Simulation summary

According to r²SCAN, tetragonal Li6 Mg1 Te4 (P42/nmc) has a distance from the electrons' edge to the other spin's of 0.00 eV, an electrons' distance to the next band at their edge of 0.01 eV, a holes' least distance to the next band, among the states near their edge of 0.00 eV, a hole mass in the lightest direction of 0.97 mₑ, a hole mass in the heaviest direction of 1.05 mₑ and a distance from the holes' edge to the other spin's of 0.00 eV.